First-principles data

With r²SCAN, we obtain for PtRhRu (space group #59) a mean Bader charge (Ru) of 0.25 e, a mean Bader charge (Rh) of 0.09 e and a mean Bader charge (Pt) of -0.34 e.
Calculations on I-4 Ni3P(110) on I-42d MgGeAs2(001) with r2SCAN+rVV10 (remark: this method failed a lab check: work of separation) yield a work of separation of 1.74 J/m².